{"formula": "orthorhombic Ta3NbWMo3", "sg": "Cmm2", "xc": "DFT-PBE", "unit cell volume [Å³]": 269.9, "number of formula units Z": 2, "volume per atom [Å³]": 16.87}
{"formula": "NiCrN2", "sg": "I-42d", "xc": "DFT-r2SCAN", "conventional cell volume (16 atoms) [Å³]": 164.5}
{"formula": "monoclinic RhPt5", "sg": "P2/m", "xc": "DFT (LDA)", "conventional cell volume [Å³]": 87.13, "number of atoms in the cell": 6}
{"formula": "Sc2FeAl4Ge2", "sg": "I4/mmm", "xc": "DFT-r2SCAN", "cell volume V [Å³]": 306.0, "number of atoms in the cell": 18}
{"formula": "cubic RhSbTe", "sg": "P213", "xc": "DFT-r2SCAN", "unit cell volume [Å³]": 268.1, "number of formula units Z": 4}
{"formula": "hexagonal Zr5Sb3Se", "sg": "P63/mcm", "xc": "DFT-PBEsol", "conventional cell volume (18 atoms) [Å³]": 375.5}
{"formula": "TaMo", "sg": "Cmmm", "xc": "PET-MAD-S 1.6 (machine-learned potential)", "unit cell volume [Å³]": 67.06, "number of atoms in the cell": 4, "volume per atom [Å³]": 16.76}
{"formula": "Li3OsO4", "sg": "C2/m", "xc": "SevenNet-l3i5 (machine-learned potential)", "remark": "not the ground state", "unit cell volume [Å³]": 150.2, "number of formula units Z": 2, "volume per atom [Å³]": 9.388}